{"compound": "Pd8Al21", "space_group": "I41/a", "method": "PET-MAD, by thermodynamic integration", "melting point by a universal potential [K]": 1028, "heat of fusion by a universal potential [kJ/mol]": 392, "change of volume on melting by a universal potential [%]": 4.6}
{"compound": "BNiTa", "space_group": "Pnma", "method": "PET-OMat, by thermodynamic integration", "melting point by a universal potential [K]": 1905, "heat of fusion by a universal potential [kJ/mol]": 94.5, "change of volume on melting by a universal potential [%]": 6.6}
{"compound": "AlFeNb", "space_group": "Amm2", "method": "PET-OMat, by thermodynamic integration", "melting point by a universal potential [K]": 1405, "heat of fusion by a universal potential [kJ/mol]": 65.7, "change of volume on melting by a universal potential [%]": 4.2}
{"compound": "Ge₂Pt₃", "space_group": "Cmcm", "lab value": "Ge2Pt3 (phase not stated): melting point = 820 °C (incongruent, peritectic)", "method": "PET-MAD, by thermodynamic integration", "melting point by a universal potential [K]": 1028, "heat of fusion by a universal potential [kJ/mol]": 69.0, "change of volume on melting by a universal potential [%]": 4.2}